{"compound": "ThCo5", "space_group": "P6/mmm, No. 191", "method": "r²SCAN", "mass per unit volume [g/cc]": 10.31, "cohesive energy (E_coh) [eV per atom]": 4.94}